Simulation summary

crystal, space group, functional, result
Ta5Pt2, I4/mmm, r2SCAN+rVV10, unit-cell volume (14 atoms) 239.8 Å³
La2GaAl3, Fmmm, r2SCAN, unit-cell volume 1212 Å³; number of formula units Z 8
PtNi3Ge4, P4/mmm, RPBE, unit-cell volume 115.0 Å³; number of formula units Z 1
TiTaN2, P-3m1, LDA, unit-cell volume (Z = 1) 39.53 Å³
YScAlN3, Imm2, SevenNet-0 (machine-learned potential), unit-cell volume 141.4 Å³; number of atoms in the cell 12; volume per atom 11.78 Å³
Ni2CoMnO6, R3, r2SCAN+U, "unit-cell volume (hexagonal axes, Z = 3) 280.2 Å³"
RbAgMnSe2, Cmme, r2SCAN+rVV10, unit-cell volume 532.8 Å³; number of formula units Z 4; volume per atom 26.64 Å³
Ca2CoBiO6, C2/m, PET-OMat-S (machine-learned potential), unit-cell volume 255.0 Å³; number of formula units Z 2
In2Al4Sb3As3, P3m1, MACE-MPA-0 (machine-learned potential), unit-cell volume (Z = 1) 340.1 Å³
Ti2InC MAX phase, -, revPBE+D3, unit-cell volume 115.1 Å³; number of atoms in the cell 8; volume per atom 14.39 Å³
MgFeF6, P-1, r2SCAN+U, unit-cell volume (Z = 1) 95.84 Å³; volume per atom 11.98 Å³
InGaAs2, Pmn2_1, SCAN, unit-cell volume 203.1 Å³; number of atoms in the cell 8